DFT results

NaRbBi2S4 in C2 was studied in PBEsol+D3(BJ), where its unit cell volume (16 atoms) equals 411.3 Å³. Within r2SCAN, tetragonal In6ScZr in P4/mmm, tetragonal is found to have a volume of the conventional unit cell of 179.8 Å³ and a number of atoms in the cell of 8. monoclinic Ba(OH)2·3H2O in Pm, monoclinic was studied in r2SCAN, where its conventional cell volume equals 136.9 Å³, its number of atoms in the cell equals 14 and its volume per atom equals 9.780 Å³. Within PBEsol, trigonal AgF6GeTl in P312, trigonal is found to have a cell volume V of 161.4 Å³ and a number of atoms in the cell of 9. cubic CdMn4Nb in F-43m, cubic was studied in r2SCAN, where its cell volume V (Z = 4) equals 400.1 Å³. Within LDA, cubic AlLa3 in Pm-3m, cubic is found to have a conventional cell volume of 112.8 Å³ and a number of atoms in the cell of 4. Within r²SCAN-L, cubic LiNiPdSc in F-43m, cubic is found to have a unit cell volume (16 atoms) of 237.5 Å³. Within PBE, tetragonal bismuth oxysulphide in I4/mmm, tetragonal is found to have a unit cell volume of 182.0 Å³, a number of atoms in the cell of 10 and a volume per atom of 18.20 Å³.